Calculated properties

| formula | symmetry | functional | result |
|---|---|---|---|
| MnAg2Sn | Fm-3m | GGA-PBEsol | unit cell volume (Z = 4) 282.3 Å³ |
| strontium orthogermanate | P21/c | r2SCAN+D3(BJ) | unit cell volume 412.1 Å³; number of formula units Z 4 |
| D022 VNi3 | I4/mmm | MACE-MPA-0 (machine-learned potential) | unit cell volume (Z = 2) 90.66 Å³; volume per atom 11.33 Å³ |
| Re2S3Se | P3m1 | PBE+D3(BJ) | unit cell volume 104.2 Å³; number of formula units Z 1; volume per atom 17.36 Å³ |